Calculations on Co1 F6 Mn1 (R-3) with BLYP (remark: not the ground state) yield a net magnetic moment of 6.0 μB per formula unit. With r²SCAN, we obtain for Ba2Sn2Te (R-3m) a magnetic moment per formula unit of 0.00 μB. With r²SCAN, we obtain for PtPb2 (I4/mcm) a magnetic moment of 0.00 μB/formula unit. With r²SCAN, we obtain for Ca3 O6 Sb1 (R-3) a net magnetic moment per formula unit of 1.0 μB. Calculations on Ge1 Ni4 O8 Sn1 (F-43m) with PBE+U yield a net moment per formula unit of 0.00 μB. Calculations on UO (Fm-3m) with RPBE (remark: in its own antiferromagnetic order) yield a magnetic moment of 0.00 μB/formula unit. Calculations on Al2 Be1 C2 (P1) with GGA-PBEsol yield a magnetic moment of 0.00 μB/formula unit. With GGA-PBEsol, we obtain for In3 Mn1 S8 Zn2 (R-3m) (remark: another spin order may be lower) a total spin moment of 4.00 μB/formula unit. With r2SCAN+U, we obtain for BaFeO3 (C2/c) a net moment of 0.00 μB/formula unit. Calculations on Ta3V2Cr4 (Imma) with GGA-PBEsol yield a net moment of 0.00 μB/formula unit. With r2SCAN+U+rVV10, we obtain for Cr2 Cs3 I9 (P6$_3$/mmc) a magnetic moment of 0.00 μB per formula unit. Calculations on Ag2 B1 In1 Se4 (I-4) with r²SCAN yield a magnetic moment of 0.00 μB per formula unit. Calculations on Ga4 Sb2 Sn1 Te1 (I-42m) with HSE yield a magnetic moment per formula unit of 0.00 μB. With r²SCAN, we obtain for W3O5 (P21) a net moment of 0.00 μB/formula unit. Calculations on Ni1 Pd4 (I4/mmm) with GGA-PBEsol (remark: doubtful: two programs disagree under PBEsol) yield a magnetic moment of 2.07 μB/formula unit. Calculations on As4 Nd2 Ni3 (C222) with r²SCAN (remark: 4f moments left out) yield a magnetic moment per formula unit of 0.00 μB. With r2SCAN+rVV10, we obtain for CoNi2Be3 (P-3m1) a total spin moment per formula unit of 0.00 μB. Calculations on VSi2I6 (C2/m) with r²SCAN (remark: another spin order may be lower) yield a magnetic moment of 3.00 μB per formula unit. Calculations on Pb2 S6 Ti1 V1 (Pmm2) with GGA-PBE (remark: another spin order may be lower) yield a magnetic moment of 0.98 μB per formula unit. Calculations on Li2 Mg2 Pt1 Sr1 (P-3m1) with GGA-PBEsol yield a magnetic moment of 0.00 μB/formula unit. Calculations on hexagonal FeNiGe with GGA-PBE (remark: other calculations of this phase find no net moment) yield a total spin moment per formula unit of 2.36 μB. With r2SCAN+U, we obtain for Np3 O9 Rb1 (P1) a total magnetic moment of 0.00 μB per formula unit. With r²SCAN, we obtain for Ir8 Lu3 Mg1 Sc4 (P4/mmm) a total magnetic moment of 0.00 μB per formula unit. Calculations on Mg17In10O28(O2)4 (Cm) with r²SCAN yield a total magnetic moment of 0.00 μB/formula unit.